Calculated properties

Au1 Pd1 S4 V2 (P-3m1, #164) by r2SCAN+SOC => unit cell volume (8 atoms) 130.8 Å³, volume per atom 16.35 Å³